Y5CuGa4 [P4/mmm, #123]; DFT-r2SCAN; colour CIELAB (L*): 81; colour CIELAB (a*): 1; colour CIELAB (b*): -1; colour CIELAB (C*): 2
Sc2AgSn [P4/mmm, #123]; DFT-r2SCAN; colour CIELAB (L*): 70; colour CIELAB (a*): 0.00; colour CIELAB (b*): 0.00; colour CIELAB (C*): 0.00
Sc2MgPd4In [P4/mmm, #123]; DFT-r2SCAN; unscreened plasma energy of free electrons: 5.65 eV; least unscreened plasma energy over polarisations: 5.52 eV; lowest plasmon: 11.56 eV; plasmonic quality −ε1/ε2 at 633 nm: 0.28; sunlight absorbed by an opaque piece: 36 %; daylight through a 10 nm film: 47 %
La8Mg3 [C2/m, #12]; DFT-r2SCAN; energy of formation: -0.06 eV/atom